Calculated properties

Crystal, Symmetry, Functional, Result
NaNpP2O7, C2, r2SCAN+U, saturation magnetization 0.30 T
Co1 Gd1 Os1, "Imma, orthorhombic", r2SCAN, saturation magnetization 1.27 T; Fermi-level spin polarization 40 %
Cr1 Mo1 O4, "Cmmm, orthorhombic", r2SCAN+U, saturation magnetization 0.73 T